First-principles data

Sc2SeSF2 in P21/m, 2 + 2 superlattice
functional: HISS+SOC
theoretical energy gap: 1.68 eV

SrCa3Cu4N4 in P-4m2
functional: HSE06
theoretical energy gap: 1.17 eV

ordered CdS0.5Se0.5 in P3m1, No. 156
functional: r²SCAN
theoretical energy gap: 1.16 eV

Ag2PbSiO4 in I-4, No. 82, pressure: 16 GPa
functional: LDA
theoretical energy gap: 1.30 eV

CaPt3Ga4 intermetallic in P4/mmm, No. 123, at the lattice parameters of SrPt3Ga4
functional: HSE06
theoretical energy gap: 0.00 eV

CaYLi2Pb2 intermetallic in P-3m1, No. 164
functional: r²SCAN
theoretical energy gap: 0.00 eV

ZnAl2O4 spinel in Fd-3m, No. 227
functional: HSE06
theoretical energy gap: 5.99 eV

Zn3Si (zinc silicide) in P6_3/mmc, No. 194
functional: HSE06
theoretical energy gap: 0.00 eV

LaN in I-43m
functional: HSE06
theoretical energy gap: 1.37 eV

In3Hf6N4 (indium hafnium nitride) in R3m, No. 160
functional: r²SCAN
theoretical energy gap: 0.00 eV

CdHgSeTe in R3m, +1% biaxial strain in the (0001) plane
functional: LDA
theoretical energy gap: 0.00 eV

AlSi2Te6 in C2/c, No. 15
functional: HSE06
theoretical energy gap: 0.00 eV

NaYSnCl6 (sodium yttrium tin chloride) in P-31c, No. 163
functional: HSE06
theoretical energy gap: 4.12 eV

B2 CoFe in Pm-3m
functional: HSEsol
theoretical energy gap: 0.00 eV
expt.: CoFe (phase not stated): band gap = 0 eV (metallic, no gap)

AuAg2Sn2Sb (gold silver tin antimonide) in R-3m, No. 166
functional: HSE06
theoretical energy gap: 0.00 eV

BeZnGeTe4 in I-4, No. 82
functional: r²SCAN
theoretical energy gap: 0.45 eV